tetragonal chalcocite (Cu₂S)
functional: r²SCAN
volume of the unit cell: 174.5 Å³
number of atoms in the cell: 12
volume per atom: 14.54 Å³

HfZnO₃ (#4)
functional: r²SCAN
volume of the unit cell (80 atoms): 928.0 Å³
volume per atom: 11.60 Å³